Compound  Symmetry  Theory  Remark  Result
tin monotelluride  P63/mmc  rev-vdW-DF2  -  volume of the unit cell 161.5 Å³; number of atoms in the cell 4
Sc4Cu4O4SSe3  P4mm  DFT (r2SCAN)  -  cell volume V 231.5 Å³; number of atoms in the cell 16
ilmenite cadmium metastannate  R-3  DFT (r2SCAN)  -  volume of the conventional unit cell (hexagonal axes) 390.0 Å³; number of formula units Z 6
Sn2CdBeSbAs3  Cm  DFT-PBEsol  -  cell volume 416.9 Å³; number of atoms in the cell 16; volume per atom 26.06 Å³
Cs5HBr3F  Cm  DFT (r2SCAN)  -  volume of the unit cell (Z = 2) 819.2 Å³
BaSrCd2S4  Pmc21  DFT (r2SCAN)  -  volume of the unit cell 413.4 Å³; number of atoms in the cell 16
CuAu-I ordered GaInAs2  -  hybrid DFT (HSE06)  -  cell volume 102.2 Å³; number of formula units Z 1
InAlGe2 (indium aluminum germanide)  P4/mmm  DFT (r2SCAN)  -  volume of the conventional unit cell 82.61 Å³; number of formula units Z 1; volume per atom 20.65 Å³
K6Ti2O7 (potassium titanium oxide)  P21/c  hybrid DFT (HSE06)  -  conventional cell volume (30 atoms) 581.4 Å³; volume per atom 19.38 Å³
CSi2  P3m1  non-SCC DFTB (tight binding)  doubtful: it relaxed to a cell whose proportions differ from the given one's by over 8%  unit cell volume 91.45 Å³; number of formula units Z 2
Pb2HfTiO6  Fm-3m  DFT-PBEsol  -  volume of the conventional unit cell 517.7 Å³; number of atoms in the cell 40; volume per atom 12.94 Å³
KNaSi8  P21/c  r2SCAN+rVV10  -  volume of the unit cell (40 atoms) 958.4 Å³
Ta8Ge  I4/mmm  DFT (r2SCAN)  -  volume of the conventional unit cell (Z = 2) 318.8 Å³
langasite-type Fe3Sr3SbSi2O14  -  r2SCAN+U  -  volume of the conventional unit cell 310.3 Å³; number of formula units Z 1; volume per atom 13.49 Å³
CsCl-type InPd  -  DFT (r2SCAN)  -  volume of the conventional unit cell 34.86 Å³; number of atoms in the cell 2
Bi2O5 (bismuth oxide)  Cmmm  MACE-MPA-0 (machine-learned potential)  -  conventional cell volume (14 atoms) 250.9 Å³
ordered Mg0.75Cd0.25  Pm-3m  optB88-vdW  -  volume of the conventional unit cell 87.12 Å³; number of atoms in the cell 4
TiGe (titanium germanide)  Cmmm  DFT-PBEsol  -  cell volume V 62.25 Å³; number of atoms in the cell 4
BaAl2ZrO6  P4/mmm  rigid-ion Morse (force field)  -  unit cell volume 105.6 Å³; number of atoms in the cell 10
RhCu intermetallic  Amm2  AM05  -  unit-cell volume 150.8 Å³; number of formula units Z 6
ordered Ga0.6Al0.4As0.2Sb0.8  Imm2  PET-OMat-S (machine-learned potential)  -  unit cell volume (20 atoms) 575.1 Å³
NaZnAsO4  I-4  DFT-PBEsol  -  unit cell volume (Z = 2) 210.3 Å³
γ′-Ni3Al  Pm-3m  PET-OMat-S (machine-learned potential)  -  unit cell volume (Z = 1) 44.92 Å³
LiBeAs  P-6m2  PET-MAD-S 1.6 (machine-learned potential)  -  unit-cell volume (3 atoms) 43.28 Å³
Au3TeF8  C222  DFT-PBEsol  -  unit-cell volume (Z = 2) 449.4 Å³
Ga2Ni3GeSi3  Pmmn  DFT (r2SCAN)  -  unit cell volume 248.0 Å³; number of atoms in the cell 18
silicon diphosphate  P63/m  hybrid DFT (HSE06)  -  unit cell volume 234.0 Å³; number of atoms in the cell 20
CoMnAl2O6 (cobalt manganese aluminum oxide)  R3  r2SCAN+U  -  conventional cell volume (hexagonal axes, Z = 3) 272.4 Å³
Ga4Al3N4As3  Imm2  hybrid DFT (HSE06)  -  unit cell volume 420.8 Å³; number of atoms in the cell 28; volume per atom 15.03 Å³
Cs3MgSn2Cl9 (cesium magnesium tin chloride)  P-3m1  r2SCAN+rVV10  -  volume of the conventional unit cell (Z = 1) 461.2 Å³
SmTa26C27  Fm-3m  DFT (r2SCAN)  -  volume of the conventional unit cell 2436 Å³; number of formula units Z 4
cadmium hafnate  Cmcm  DFT (r2SCAN)  -  cell volume V 245.1 Å³; number of formula units Z 4; volume per atom 12.25 Å³